{"compound": "CdVN2", "space_group": "R-3m, rhombohedral", "method": "MACE-MPA-0 (machine-learned potential)", "cell volume V (hexagonal axes) [Å³]": 132.0, "number of atoms in the cell": 12}
{"compound": "Li2PtIn", "space_group": "F-43m, cubic", "method": "r²SCAN", "cell volume V [Å³]": 254.8, "number of formula units Z": 4}
{"compound": "Pb2CdTe3", "space_group": "P-3m1, trigonal", "method": "WC", "cell volume V (Z = 1) [Å³]": 189.1}
{"compound": "HgZnTe2", "space_group": "P3m1", "method": "PBE+U", "cell volume V [Å³]": 396.1, "number of formula units Z": 3, "volume per atom [Å³]": 33.01}